Simulation summary

| formula | space group | method | result |
|---|---|---|---|
| LaCuGa | Pnma | DFT (r2SCAN) | unscreened Drude plasma energy 3.22 eV; smallest principal value of unscreened ħω_p 2.83 eV; energy of the lowest-lying plasmon 12.77 eV; plasmonic figure of merit −ε′/ε″ at 633 nm 0.00; total solar absorptance of an opaque surface 42 %; light transmittance τv of a 10 nm layer 21 % |
| ScPt4 | Imma | DFT (r2SCAN) | unscreened Drude plasma energy 4.30 eV; smallest principal value of unscreened ħω_p 3.01 eV; energy of the lowest-lying plasmon 11.29 eV; plasmonic figure of merit −ε′/ε″ at 633 nm 0.22; total solar absorptance of an opaque surface 36 %; light transmittance τv of a 10 nm layer 18 % |
| Rh6Y5Ca | #71 | DFT (r2SCAN) | unscreened Drude plasma energy 4.94 eV; smallest principal value of unscreened ħω_p 4.76 eV; energy of the lowest-lying plasmon 10.50 eV; plasmonic figure of merit −ε′/ε″ at 633 nm 0.58; total solar absorptance of an opaque surface 39 %; light transmittance τv of a 10 nm layer 46 % |
| ScMgPtAg | F-43m | DFT (r2SCAN) | unscreened Drude plasma energy 6.04 eV; energy of the lowest-lying plasmon 11.73 eV; plasmonic figure of merit −ε′/ε″ at 633 nm 0.54; total solar absorptance of an opaque surface 33 %; light transmittance τv of a 10 nm layer 45 %; mean interband ε″ (800–2500 nm) 31 |
| Rh2Mg3Ba | #191 | DFT (r2SCAN) | unscreened Drude plasma energy 3.48 eV; smallest principal value of unscreened ħω_p 2.54 eV; energy of the lowest-lying plasmon 7.28 eV; total solar absorptance of an opaque surface 45 %; light transmittance τv of a 10 nm layer 33 %; hyperbolic bandwidth 0.00 eV |
| Bi4As3S | #6 | r2SCAN+rVV10 | unscreened Drude plasma energy 4.56 eV; smallest principal value of unscreened ħω_p 3.32 eV; energy of the lowest-lying plasmon 16.87 eV; plasmonic figure of merit −ε′/ε″ at 633 nm 0.24; total solar absorptance of an opaque surface 30 %; light transmittance τv of a 10 nm layer 8 % |
| GaMg5Y6 | #65 | DFT (r2SCAN) | unscreened Drude plasma energy 2.79 eV; smallest principal value of unscreened ħω_p 2.60 eV; energy of the lowest-lying plasmon 11.89 eV; plasmonic figure of merit −ε′/ε″ at 633 nm 0.11; total solar absorptance of an opaque surface 45 %; light transmittance τv of a 10 nm layer 27 % |
| AlPd2Pr | #62 | DFT (r2SCAN) | unscreened Drude plasma energy 2.93 eV; smallest principal value of unscreened ħω_p 2.81 eV; energy of the lowest-lying plasmon 12.26 eV; plasmonic figure of merit −ε′/ε″ at 633 nm 0.15; total solar absorptance of an opaque surface 41 %; light transmittance τv of a 10 nm layer 25 % |